Computed values

| Compound | Space group | Theory | Unit cell volume [Å³] | Number of formula units Z |
|---|---|---|---|---|
| hafnium diphosphate | #14 | r2SCAN | 591.2 | 4 |